Q: What does r²SCAN give for CuMg4Pd (space group I422, no. 97)?
A: The magnesium electric field gradient (V_zz) is -1.72 ×10²¹ V/m², the Mg quadrupolar asymmetry parameter η_Q is 0.64, the modulus of the magnesium nuclear quadrupole coupling e²Qq/h is 8.30 MHz, the highest-frequency Mg NQR line is 2.33 MHz, the palladium electric field gradient (V_zz) is -9.05 ×10²¹ V/m² and the Pd quadrupolar asymmetry parameter η_Q is 0.00.

Q: What does r²SCAN give for Ge3Ir4Sr2Zn (space group P-4m2, no. 115)?
A: The strontium electric field gradient (V_zz) is 1.24 ×10²¹ V/m², the Sr quadrupolar asymmetry parameter η_Q is 0.67, the modulus of the strontium nuclear quadrupole coupling e²Qq/h is 9.14 MHz, the highest-frequency Sr NQR line is 1.47 MHz, the zinc electric field gradient (V_zz) is 0.88 ×10²¹ V/m² and the Zn quadrupolar asymmetry parameter η_Q is 0.00.